## BaPtGe (space group I4₁md, tetragonal)
PBE results
density: 8.47 g/cm³
cohesive energy: 4.51 eV/atom
states at Fermi level: 0.34 per eV per atom

## CoP₄ (space group P2₁/c, monoclinic)
r²SCAN results
density: 4.25 g/cm³
energy above competing phases: 104 meV/atom
cohesive energy: 3.96 eV/atom
states at Fermi level: 0.18 per eV per atom

## MoPtAl₆ (space group Pmn2₁, orthorhombic)
r²SCAN results
density: 5.08 g/cm³
cohesive energy: 4.44 eV/atom

## Ta₃C₂Te₂ (space group P3̄m1, trigonal)
r²SCAN+rVV10 results
density: 11.55 g/cm³
energy above competing phases: 98 meV/atom
cohesive energy: 7.00 eV/atom
states at Fermi level: 0.35 per eV per atom

## Sr2Mn2CuAs3 (space group P63/mmc)
r²SCAN results
density: 5.21 g/cm³
energy above competing phases: 1 meV/atom
cohesive energy: 3.75 eV/atom

## Be₂C (space group Fm3̄m, cubic), -1.5% (001) biaxial strain
PBEsol results
density: 2.555 g/cm³
mean distance to the nearest neighbour: 1.851 Å
shortest distance from Be to its first shell of neighbours: 1.851 Å
longest distance from Be to its first shell of neighbours: 1.851 Å
strain normal to the (001) plane: 0.109 %
observed: unstrained Be2C (Fm-3m): density 2.42 g/cm³

## EuTa2B6 (space group Immm)
r²SCAN results
density: 9.59 g/cm³
energy above competing phases: 107 meV/atom
cohesive energy: 6.72 eV/atom
states at Fermi level: 0.18 per eV per atom

## NiMnI₂ (space group R3m, rhombohedral)
r²SCAN+rVV10 results
density: 5.96 g/cm³
energy above competing phases: 290 meV/atom
cohesive energy: 3.14 eV/atom

## KAlTe₂ (space group I4/mcm, tetragonal)
r²SCAN+rVV10 results
density: 4.21 g/cm³
energy above competing phases: -85 meV/atom
cohesive energy: 3.37 eV/atom

## AcSi3 (space group P63/mmc)
r²SCAN results
density: 6.05 g/cm³
energy above competing phases: 123 meV/atom
cohesive energy: 4.71 eV/atom
states at Fermi level: 0.41 per eV per atom

## AuCu3-type ScIn3 (space group Pm-3m)
PBEsol results
density: 7.330 g/cm³
mean distance to the nearest neighbour: 3.148 Å
lattice constant a: 4.452 Å
mean distance from the In site to its 12 nearest neighbours: 3.148 Å
observed: a = 4.477 Å (Cu3Au type)

## K2Eu2OTe2 (space group I4/mmm)
r²SCAN+rVV10 results
density: 5.06 g/cm³
energy above competing phases: 37 meV/atom
cohesive energy: 4.00 eV/atom
states at Fermi level: 0.06 per eV per atom

## Ta₂TiC₃ (space group I4/mmm, tetragonal)
PBEsol results
density: 11.60 g/cm³
mean distance to the nearest neighbour: 2.162 Å
lattice constant a: 3.113 Å
lattice constant c: 13.17 Å
mean distance from the Ti site to its 6 nearest neighbours: 2.192 Å

## CaSc₃SbTe₄ (space group P2₁/m, monoclinic)
r²SCAN results
density: 4.89 g/cm³
energy above competing phases: 9 meV/atom
cohesive energy: 4.34 eV/atom

## CsCo2O(BO3) (space group P-62c)
r²SCAN results
density: 4.61 g/cm³
energy above competing phases: 110 meV/atom
cohesive energy: 5.16 eV/atom

## vacancy-ordered double perovskite Cs₂HfI₆
r²SCAN+rVV10 results
density: 5.16 g/cm³
energy above competing phases: -69 meV/atom
cohesive energy: 3.34 eV/atom